Computed values

r²SCAN+U run on Yb2CoRuO6 (P-1) finished: mean Bader charge (Yb) = 2.02 e, mean Bader charge (Co) = 1.42 e, mean Bader charge (Ru) = 1.97 e, mean Bader charge (O) = -1.24 e
evGW@r²SCAN run on Sr3Ti2ZrO9 (P-3m1) finished: calculated band gap = 4.80 eV
r²SCAN run on CaZr2Zn6 (P6/mmm) finished: permittivity at 633 nm (ε1) = -5.3, permittivity at 633 nm (ε2) = 15
TM run on Hf2Rh3 (I4/mmm) (remark: doubtful: it includes the strain energy of another functional's geometry) finished: formation energy = -0.77 eV per atom
r²SCAN run on RbSb(SO4)F2 (Pna21) (remark: signs depend on the cell's orientation) finished: electrons' part of the Pockels coefficient (r42) = 0.33 pm/V, electrons' part of the Pockels coefficient (r33) = 0.25 pm/V, electrons' part of the Pockels coefficient (r23) = 0.29 pm/V, electrons' part of the Pockels coefficient (r51) = -0.07 pm/V, electrons' part of the Pockels coefficient (r13) = -0.07 pm/V
r²SCAN+rVV10 run on Cu5PuBr12 (C2/m) finished: volume = 26.0 Å³ per atom
r²SCAN run on Th2AuSi3 (P-6m2) finished: unscreened plasma energy of free electrons = 4.26 eV, least unscreened plasma energy over polarisations = 2.33 eV, lowest plasmon = 15.09 eV, sunlight absorbed by an opaque piece = 41 %, daylight through a 10 nm film = 22 %, width of hyperbolic range = 0.00 eV
r²SCAN run on Fe3SnAl2 (P4/mmm), using the Fe3GaAl2 cell parameters (remark: doubtful: it relaxed to a cell whose proportions differ from the given one's by over 8%) finished: lowest optical phonon at the zone centre (negative if imaginary) = 135.5 cm⁻¹
r²SCAN+rVV10 run on C16H20CuN14 (P-1) finished: nearest neighbours (N–H) = 1.02 Å, nearest neighbours (C–H) = 1.09 Å, nearest neighbours (C–N) = 1.17 Å, nearest neighbours (Cu–N) = 1.97 Å
r²SCAN run on Sc3ZrNi4 (R-3m) finished: reflectance (450 nm) = 40 %, reflectance (550 nm) = 38 %, reflectance (633 nm) = 36 %, reflectance (650 nm) = 38 %
PBE0 run on cassiterite (tin dioxide), Ga-F pair (Ga_Sn–F_O) finished: binding energy (positive if they attract) (F_O(+1) + Ga_Sn(0) → F_O–Ga_Sn(+1)) = 0.49 eV, binding energy (positive if they attract) (F_O(+1) + Ga_Sn(-1) → F_O–Ga_Sn(0)) = 0.79 eV
r²SCAN run on raspite (lead tungstate) (P21/c) finished: highest phonon frequency = 902 cm-1, highest longitudinal phonon frequency at gamma = 902 cm-1, mean phonon frequency = 336 cm-1, Debye temperature of the mean phonon frequency = 644 K, widest phonon gap = 41 cm-1, zero point energy = 62.5 meV/atom
r²SCAN+rVV10 run on Cu2CdGeTe3S (Cm) finished: energy above hull = 34 meV/atom, cohesive energy = 3.29 eV/atom, density = 5.85 g/cm³, formation energy with spin-orbit coupling = -0.252 eV/atom
SevenNet-l3i5 (machine-learned potential) run on Al4Ti3C6 (R-3m) finished: elastic constant C44 = 119.6 GPa, Poisson's ratio (Hill average) = 0.245, longitudinal speed of sound in a polycrystal = 9.676 km/s, transverse speed of sound in a polycrystal = 5.624 km/s, elastic Debye temperature = 837.7 K
r²SCAN run on ScRuZn2 (I4/mmm) finished: mean Bader basin volume (Sc) = 10.0 Å³, mean Bader basin volume (Ru) = 20.3 Å³, mean Bader basin volume (Zn) = 14.8 Å³
HSE run on Ba6Bi3O2 (I4/mmm) finished: formation energy = -1.62 eV per atom
r²SCAN+U shifted to the HSE06 gap run on Sr3LaFe2Ta2O12 (P1) finished: calculated onset above band gap = 0.13 eV, onset of direct absorption at 10 per μm = 1.20 eV, direct absorption at 589 nm = 0.61 per μm, efficiency of an ideal solar cell 0.5 μm thick by direct absorption = 8.8 %
r²SCAN run on BaSrF2 (R-3m) (remark: without LO-TO splitting) finished: highest zone-center phonon frequency = 282 cm⁻¹
r²SCAN run on NbWCo2 (Pbcm) finished: density = 11.62 g/cm³, energy above competing phases = 58 meV/atom, cohesive energy = 5.97 eV/atom, states at Fermi level = 0.56 per eV per atom
HSE run on GaCr3O6 (Pna21) finished: calculated least direct gap = 3.93 eV, density = 5.31 g/cm³, energy above competing phases = 36 meV/atom
r²SCAN run on MgCdO2 (R3m) finished: electron Frohlich coupling = 0.866, electron polaron binding = 59 meV, electron polaron mass = 0.30 m_e, hole Frohlich coupling = 2.50, hole polaron binding = 178 meV, hole polaron mass = 4.8 m_e
r²SCAN+rVV10 run on La4SnAs2Se (P2/m) finished: permittivity at 633 nm (ε1) = 6.5, permittivity at 633 nm (ε2) = 7.4
r²SCAN+rVV10 run on K2OsCl4F2 (I4/mmm) finished: Neel temperature = 16 K, mean field temperature = 21 K, Curie Weiss temperature = -25 K, magnon bandwidth = 5.8 meV, fastest magnon speed = 3.8 km/s, slowest magnon speed = 2.9 km/s
r²SCAN+rVV10 run on C11H10F2O2 (P-1) finished: elastic constant (C24) = -2.1 GPa, elastic constant (C25) = 5.2 GPa, elastic constant (C26) = -4.8 GPa, elastic constant (C34) = -1.6 GPa, elastic constant (C35) = 3.0 GPa, elastic constant (C36) = -2.7 GPa